Computed values

BaMg5Hg2 (Immm) by DFT-HSE06 => theoretical energy gap 0.0 eV
NaLi2AcP2 (P-3m1) by DFT-HSE06 => theoretical energy gap 1.5 eV
Li3Sb (Fm-3m) by DFT-HSE06 => theoretical energy gap 1.2 eV; vs experimental value: band gap 1.25 eV (β)
Zn3Mg2Se4Te (R3m, no. 160) by r2SCANh => theoretical energy gap 1.7 eV